{"formula": "SrSn2Bi2", "sg": "R-3m", "xc": "HSE06, intrinsic part, bands filled at 300 K", "spin Hall conductivity (HSE06) [ħ/e S/cm]": 168, "HSE06 intrinsic SHC for a spin current polarized along its flow direction [ħ/e S/cm]": 96}